DFT results

Task: estimate the HSE06 hybrid DFT result for InSbO4 in I41md, No. 109.
Answer: magnetic moment per formula unit 0.00 μB

Task: estimate the r2SCAN meta-GGA result for Co2Fe5Mn in Pmmm, No. 47 (remark: another spin order may be lower).
Answer: magnetic moment per formula unit 20.18 μB

Q: What does r2SCAN meta-GGA give for SnFe6Ge2Si3 in P3m1, No. 156 (remark: another spin order may be lower)?
A: The magnetic moment per formula unit is 10.70 μB.

Task: estimate the r2SCAN meta-GGA result for SrIrO4 in C2/c.
Answer: magnetic moment per formula unit 0.00 μB

Q: What does r2SCAN+rVV10 give for TlSe in R-3m, No. 166?
A: The magnetic moment per formula unit is 0.00 μB.

Task: estimate the r2SCAN+U+rVV10 result for Li3GeVO5 in C2/m, No. 12.
Answer: magnetic moment per formula unit 0.00 μB

Task: estimate the r2SCAN+rVV10 result for SrZnSe2 in P-4m2.
Answer: magnetic moment per formula unit 0.00 μB

Task: estimate the r2SCAN meta-GGA result for MgTiNiRh in F-43m.
Answer: magnetic moment per formula unit 0.39 μB

Q: What does r2SCAN+rVV10 give for ScY6S8 in Fm-3m, No. 225?
A: The magnetic moment per formula unit is 0.00 μB.

Q: What does r2SCAN+rVV10 give for Cs2SbH in I4mm?
A: The magnetic moment per formula unit is 0.00 μB.

Q: What does r2SCAN+rVV10 give for FeY in R-3m, No. 166?
A: The magnetic moment per formula unit is 1.5 μB.

Q: What does r2SCAN+rVV10 give for Sn2In3Cu3Pt2Hf5 in P63mc, No. 186?
A: The magnetic moment per formula unit is 0.00 μB.

Task: estimate the r2SCAN meta-GGA result for CuIrTi2Ge2 in I-42d, No. 122.
Answer: magnetic moment per formula unit 0.00 μB

Task: estimate the r2SCAN+rVV10 result for TaRuBiO7 in P21, No. 4.
Answer: magnetic moment per formula unit 0.00 μB

Task: estimate the PBE+U result for Al2FeO4F in P1, No. 1 (remark: another spin order may be lower).
Answer: magnetic moment per formula unit 1.66 μB

Q: What does r2SCAN+D4 give for WNbNO7 in Imm2, No. 44?
A: The magnetic moment per formula unit is 0.00 μB.

Q: What does HSEsol give for Fe2P2O7 in C2/m, No. 12 (remark: other calculations of this phase find no net moment)?
A: The magnetic moment per formula unit is 8.00 μB.

Q: What does HSE06 hybrid DFT give for Ni3S2 in R32?
A: The magnetic moment per formula unit is 0.00 μB.

Task: estimate the OFR2 result for NiPdCo in Imm2, No. 44 (remark: another spin order may be lower).
Answer: magnetic moment per formula unit 2.84 μB

Q: What does r2SCAN+rVV10 give for Pt3PdSe4 in Cmmm, No. 65?
A: The magnetic moment per formula unit is 0.00 μB.

Task: estimate the r2SCAN meta-GGA result for Zn4Cu5Ni2 in Immm, No. 71.
Answer: magnetic moment per formula unit 0.00 μB

Q: What does r2SCAN meta-GGA give for Co2La2O3Se2 in I4/mmm, No. 139?
A: The magnetic moment per formula unit is 0.00 μB.

Q: What does LDA (VWN) give for Gd2MgGe2 in P4/mbm, No. 127 (remark: other calculations of this phase find no net moment)?
A: The magnetic moment per formula unit is 14.12 μB.

Q: What does DFT-LDA give for FeRhNi2 in I4/mmm?
A: The magnetic moment per formula unit is 4.73 μB.

Task: estimate the r2SCAN meta-GGA result for CuSbTe in Pnma, No. 62.
Answer: magnetic moment per formula unit 0.00 μB

Q: What does r2SCAN meta-GGA give for Ca3RuO6 in C2/m (remark: another spin order may be lower)?
A: The magnetic moment per formula unit is 2.0 μB.

Task: estimate the r2SCAN meta-GGA result for Zr2Hf in P6/mmm, No. 191.
Answer: magnetic moment per formula unit 0.00 μB

Task: estimate the r2SCAN meta-GGA result for Ta2SrO6 in I4/mmm, No. 139.
Answer: magnetic moment per formula unit 0.00 μB

Task: estimate the r2SCAN meta-GGA result for Ta2OsK3O9 in P-3m1, No. 164.
Answer: magnetic moment per formula unit 0.00 μB

Task: estimate the r2SCAN meta-GGA result for InPd3Si4 in Cm, No. 8.
Answer: magnetic moment per formula unit 0.00 μB

Q: What does r2SCAN meta-GGA give for BaPd3Pb2 in P6mm?
A: The magnetic moment per formula unit is 0.00 μB.

Q: What does r2SCAN meta-GGA give for HfBa6O8 in Fm-3m, No. 225?
A: The magnetic moment per formula unit is 0.00 μB.